## RbAgMnTe2 (space group No. 67)
r2SCAN+rVV10 results
volume of the conventional unit cell: 640.4 Å³
number of formula units Z: 4

## SrCd2O3 (space group No. 71)
MACE-MPA-0+D3(BJ) (machine-learned potential) results
volume of the conventional unit cell: 180.0 Å³
number of formula units Z: 2
volume per atom: 15.00 Å³